Calculated properties

r2SCAN+U predicts that Sr2YCu2NiO7 [Ima2] has a total magnetic moment per formula unit of 0.00 μB.
DFT-r2SCAN gives Mg₂CoNb₂O₈ [C2/c, no. 15] (remark: the magnetic order is undecided) a total spin moment of 3.00 μB/formula unit.
DFT-HSE06 gives Cu2ScInO4 [R-3m] a magnetic moment per formula unit of 0.00 μB.
DFT-PBEsol gives CsVSSe₂ [P1̄, no. 2] a magnetic moment per formula unit of 0.49 μB.
DFT-r2SCAN predicts that Mg₂Cu₃Ge [R3̄m, no. 166] has a magnetic moment of 0.00 μB per formula unit.
PBE+U predicts that KV₂MoO₈ [C2/m, no. 12] has a net magnetic moment of 0.00 μB per formula unit.
HSE06+D3 predicts that LiSrAs [Pnma] has a total spin moment per formula unit of 0.00 μB.
r2SCAN+rVV10 predicts that Li₃Y₂NpTe₆ [C2/m, no. 12] has a total magnetic moment per formula unit of 4.00 μB.